Calculations on Eu₂GaSi₃ in P3̄m1 with r2SCAN yield a cell volume (12 atoms) of 254.9 Å³.

Calculations on Hf₃C₂N in P3̄m1 with r2SCAN yield a cell volume of 73.33 Å³, a number of formula units Z of 1 and a volume per atom of 12.22 Å³.

With vdW-DF3-opt2, we obtain for TaV₂C₂ in Immm a cell volume of 113.0 Å³ and a number of formula units Z of 2.

With SevenNet-0 (machine-learned potential), we obtain for D019 Fe3Sn in P63/mmc a cell volume of 111.1 Å³ and a number of atoms in the cell of 8.